First-principles data

orthorhombic TmPt2Si in No. 62 by r2SCAN → ħω_p 3.03 eV, RMS Fermi velocity 4.11 ×10⁵ m/s, bulk resistivity × electron mean free path 23.3 ×10⁻¹⁶ Ω m², minimum plasma frequency 2.43 eV, largest intraband plasma frequency 3.29 eV, ρλ product along the best axis 19.5 ×10⁻¹⁶ Ω m²
Ga0.108In0.892P in No. 216, random solid solution by r²SCAN+rVV10 → mixing energy 7.7 meV atom⁻¹, regular-solution coefficient of the mixing energy 0.159 eV per shared site, crystal density 4.71 g/cc, excess volume over the linear Vegard interpolation between end members -0.1 %
hexagonal Hf6InSb2 in No. 189, Sb-121 Mossbauer data by r2SCAN → Sb Mössbauer shift δ (w.r.t. InSb) 2.51 mm/s, nuclear quadrupole coupling constant of antimony -1.74 mm/s, EFG tensor eigenvalue Vzz for Sb 3.97 ×10²¹ V/m², quadrupole asymmetry parameter for antimony 0.00
Ag3TaSe3S in R3m, at 300 K by r²SCAN+rVV10 → phonon frequency at 50% of cumulative κ_lat (grain size 100 nm) 24 cm⁻¹, phonon frequency at 90% of cumulative κ_lat (grain size 100 nm) 49 cm⁻¹